Calculated properties

CoPt4 (I4/m)
functional: GGA-PBEsol
conventional cell volume: 142.8 Å³
number of atoms in the cell: 10

FePt6Ni (P4/mmm)
functional: EAM (force field)
volume of the conventional unit cell: 111.2 Å³
number of formula units Z: 1

PtCuZn (Imm2)
functional: r²SCAN
volume of the conventional unit cell (6 atoms): 80.76 Å³

ZnSc2SnN4 (I-4)
functional: mBEEF
volume of the unit cell (Z = 2): 227.0 Å³

Li2TaNbO6 (R-3)
functional: SevenNet-l3i5 (machine-learned potential)
cell volume V (hexagonal axes): 331.0 Å³
number of atoms in the cell: 30

Ni2V2O7 (C2/c)
functional: r²SCAN
remark: not the ground state
volume of the conventional unit cell: 573.8 Å³
number of formula units Z: 4

HfTiO4 (Pmmm)
functional: PET-MAD-S 1.6 (machine-learned potential)
cell volume V: 138.4 Å³
number of atoms in the cell: 12

LiCu4Mg5(SO4)5F5 (P-1)
functional: r²SCAN
unit cell volume: 926.4 Å³
number of formula units Z: 2

In2O3 (C2/m)
functional: GGA-PBEsol
unit cell volume (30 atoms): 367.5 Å³

Ga4Al3N4As3 (Imm2)
functional: r2SCAN+SOC
cell volume V: 421.0 Å³
number of atoms in the cell: 28

ScMnGe (Pnma)
functional: HSE06
remark: not the ground state
unit-cell volume (12 atoms): 218.5 Å³

Mg2Pb3SSe4 (R3m)
functional: r²SCAN
unit cell volume (hexagonal axes, 30 atoms): 971.5 Å³

Ga4Sb3As (P6_3mc)
functional: r2SCAN+rVV10
unit cell volume: 430.4 Å³
number of formula units Z: 2

Zn3PI2Br (Pm)
functional: r2SCAN+rVV10
volume of the unit cell (7 atoms): 194.9 Å³

La4Pd2Zn2BC (I4/mmm)
functional: TM
cell volume V: 453.0 Å³
number of formula units Z: 2
volume per atom: 22.65 Å³

KMo3Te3 (P6_3/m)
functional: r²SCAN
unit cell volume: 383.2 Å³
number of atoms in the cell: 14